First-principles data

Q: What does optB86b-vdW give for Ti2Sn2TeS3Se4 [P1] (remark: doubtful: it includes the strain energy of another functional's geometry)?
A: The mixing energy relative to TiSnS2Se2 and TiSnTe2Se2 in the C2 structure is 3.206 meV atom⁻¹.